{"formula": "NbV", "sg": "Pm-3m", "xc": "r2SCAN meta-GGA", "remark": "doubtful: it includes the strain energy of another functional's geometry", "energy of mixing from V and Nb in the Im-3m structure [meV/atom]": 61.15}